Simulation summary

formula  space group  case  method  result
Eu2 O1 Sb2 Sr2  I4/mmm, tetragonal  -  r2SCAN+rVV10  hull distance 0.0 meV atom⁻¹; cohesion energy 4.31 eV per atom; electronic density of states at the Fermi level N(EF) 0.07 per eV per atom; Sommerfeld constant without mass enhancement 1.19 mJ/(mol K²); ρ_calc 6.02 g/cm3; formation energy with SOC -1.869 eV per atom
CaZn2(O2)(PO4)2  C2/c  -  r²SCAN  Cv(50 K) 69 J/(mol K); Cv(100 K) 138 J/(mol K); Cv(200 K) 216 J/(mol K); Cv(298 K) 261 J/(mol K); Cv(600 K) 328 J/(mol K); Cv(1000 K) 354 J/(mol K)
ordered Hf0.5Zr0.5Mn2  F-43m, cubic  uniaxially strained by +0.5% along [110]  PBEsol+DMFT  γ 26.574 mJ/(mol K²)
Ge1 O1 Se2 Sr1  P212121, orthorhombic  -  r²SCAN  vibrational entropy at 50 K 26.5 J/(mol K); vibrational entropy at 100 K 67.5 J/(mol K); vibrational entropy at 200 K 128.5 J/(mol K); vibrational entropy at 298 K 170.5 J/(mol K); vibrational entropy at 600 K 251.5 J/(mol K); vibrational entropy at 1000 K 313.5 J/(mol K)
Ag1 Au1 Se1  P21, monoclinic  -  r2SCAN+rVV10  Cv(50 K) 39.9 J/(mol K); Cv(100 K) 59.7 J/(mol K); Cv(200 K) 70.2 J/(mol K); Cv(298 K) 72.6 J/(mol K); Cv(600 K) 74.4 J/(mol K); Cv(1000 K) 74.7 J/(mol K)
W2RhC  P63/mmc  -  PBEsol+DMFT  γ 6.260 mJ/(mol K²)
Ba8 P5 Se1  I-4, tetragonal  -  r2SCAN+rVV10  hull distance 11 meV atom⁻¹; cohesion energy 4.15 eV per atom; electronic density of states at the Fermi level N(EF) 0.78 per eV per atom; Sommerfeld constant without mass enhancement 25.9 mJ/(mol K²); ρ_calc 4.78 g/cm3
BaGaAlO4  C2  -  r²SCAN  vibrational entropy at 50 K 18.9 J/(mol K); vibrational entropy at 100 K 51.1 J/(mol K); vibrational entropy at 200 K 109.2 J/(mol K); vibrational entropy at 298 K 156.1 J/(mol K); vibrational entropy at 600 K 258.3 J/(mol K); vibrational entropy at 1000 K 342.3 J/(mol K)
Hf1 Mg1 Pd1 Rh1  F-43m, cubic  -  r²SCAN  hull distance 55 meV atom⁻¹; cohesion energy 5.18 eV per atom; electronic density of states at the Fermi level N(EF) 0.51 per eV per atom; Sommerfeld constant without mass enhancement 4.76 mJ/(mol K²); ρ_calc 10.42 g/cm3; formation energy with SOC -0.779 eV per atom
Ta5Fe  P4/mmm  -  PBEsol+DMFT  γ 15.306 mJ/(mol K²)
Mg1 Mo1 N2  P63/mmc, hexagonal  at a pressure of 6 GPa  r²SCAN  entropy at 298.15 K 46.48 J/(mol K)
F1 S2 Sr1 U1  P4/nmm, tetragonal  -  r²SCAN  hull distance 63 meV atom⁻¹; cohesion energy 5.48 eV per atom; electronic density of states at the Fermi level N(EF) 0.08 per eV per atom; Sommerfeld constant without mass enhancement 0.95 mJ/(mol K²); ρ_calc 6.05 g/cm3; formation energy with SOC -2.661 eV per atom